According to DFT (LDA), InBNAs (R3m) has a calculated E_gap of 0.00 eV.